First-principles data

Ge2TaNbS4 (P-6m2) / r²SCAN / incompressibility 77 GPa
Ba2Pt6SiB (R-3m) / r²SCAN / incompressibility 126 GPa
BaCaMg2Ni (P4/mmm) / r²SCAN / incompressibility 30 GPa
NdCoC2 (Cc) / r²SCAN / incompressibility 170 GPa
Zr2Zn2Al (Cmmm) / r²SCAN / incompressibility 114 GPa
LiAl(SO3)2·10H2O (P1) / r2SCAN+rVV10 / incompressibility 32 GPa
barium gallate (BaGa2O4) (I4_1/a) / PBEsol / incompressibility 107 GPa
VCoB (P-62m) / r²SCAN / incompressibility 276 GPa
CoNb2S4 (Pnnm) / r²SCAN / incompressibility 101 GPa
SrPtIn (Pnma) / r²SCAN / incompressibility 70 GPa
Y3Ga2SiGe (Cm) / PET-OMAD-S (machine-learned potential) / incompressibility 79 GPa
AgBS2 (I-42d) / PBEsol / incompressibility 106 GPa
Zr3Cd3Cu2 (P-62m) / PET-OMAD-S (machine-learned potential) (remark: doubtful: it relaxed to a cell whose proportions differ from the given one's by over 8%) / incompressibility 96 GPa
TiV2TaC4 (P2/m) / PET-OMat-S (machine-learned potential) / incompressibility 280 GPa
Sr3Ag2Fe2O5S2 (I4/mmm) / r²SCAN / incompressibility 97 GPa
Ca2LuRuO6 (P2_1/c) / r²SCAN / incompressibility 160 GPa